Computed values

We ran r²SCAN on PbS (Amm2) and found that its unit cell volume is 367.4 Å³, its number of formula units Z is 6 and its volume per atom is 30.62 Å³.
We ran SevenNet-l3i5 (machine-learned potential) on Cs<sub>2</sub>LiAlH<sub>6</sub> (Fm-3m) and found that its unit cell volume is 606.0 Å³ and its number of formula units Z is 4.